With r²SCAN+U, we obtain for Bi2NiO6 [P42/mnm] (at 300 K) a frequency below which heat is carried (50%) of 63 cm-1 and a frequency below which heat is carried (90%) of 155 cm-1. Calculations on FeV2Se4 [Cm] (at 300 K) with r2SCAN meta-GGA yield a frequency below which heat is carried (50%) of 53 cm-1 and a frequency below which heat is carried (90%) of 130 cm-1. Calculations on InSiP₃ [Pnma, orthorhombic] (600 K) with r2SCAN meta-GGA yield a frequency below which heat is carried (50%) of 62 cm-1 and a frequency below which heat is carried (90%) of 212 cm-1. Calculations on monoclinic InPO₄·2H₂O (300 K) with r2SCAN meta-GGA yield a frequency below which heat is carried (50%) of 56 cm-1 and a frequency below which heat is carried (90%) of 109 cm-1. With r2SCAN meta-GGA, we obtain for johachidolite (CaAlB₃O₇) (600 K) a frequency below which heat is carried (50%) of 160 cm-1 and a frequency below which heat is carried (90%) of 680 cm-1. With r2SCAN meta-GGA, we obtain for NaSr3Gd(PO4)3F [P-3] (at 300 K) a frequency below which heat is carried (50%) of 47 cm-1 and a frequency below which heat is carried (90%) of 146 cm-1. Calculations on Ba₄PtO₆ [R-3c, rhombohedral] (300 K) with r2SCAN meta-GGA yield a frequency below which heat is carried (50%) of 46 cm-1 and a frequency below which heat is carried (90%) of 151 cm-1. With r2SCAN meta-GGA, we obtain for CaBi2O6 [P-31m] (at 600 K) a frequency below which heat is carried (50%) of 65 cm-1 and a frequency below which heat is carried (90%) of 197 cm-1. With r²SCAN+rVV10, we obtain for AgHg₂AlTe₄ [I-42m, tetragonal] (300 K) a frequency below which heat is carried (50%) of 17 cm-1 and a frequency below which heat is carried (90%) of 70 cm-1. Calculations on EuBi2O4Br [P4/mmm] (at 600 K) with r2SCAN meta-GGA yield a frequency below which heat is carried (50%) of 57 cm-1 and a frequency below which heat is carried (90%) of 315 cm-1. Calculations on Ba2Sc2O5 [P4/mmm] (at 300 K) with r2SCAN meta-GGA yield a frequency below which heat is carried (50%) of 87 cm-1 and a frequency below which heat is carried (90%) of 361 cm-1. Calculations on hexagonal PtSn (600 K) with r2SCAN meta-GGA yield a frequency below which heat is carried (50%) of 41 cm-1 and a frequency below which heat is carried (90%) of 101 cm-1.